At the vdW-DF2 level, orthorhombic Mo₄W₃Ta in Pmm2, #25 shows a density of states N(E) averaged over approximately EF ± 0.2 eV of 0.540 states/eV per atom. According to HSE06, rhombohedral PdF₃ in R3̄c, #167 has a density of states N(E) averaged over approximately EF ± 0.2 eV of 0.352 states/eV per atom. At the HSE06 level, rhombohedral ordered W₀.₂Mo₀.₈ in R3̄m, #166 shows a density of states N(E) averaged over approximately EF ± 0.2 eV of 0.424 states/eV per atom. At the r²SCAN level, tetragonal CrP in I4₁md, #109 shows a density of states N(E) averaged over approximately EF ± 0.2 eV of 0.894 states/eV per atom and a ⟨vF⟩ of 2.447 10⁵ m/s.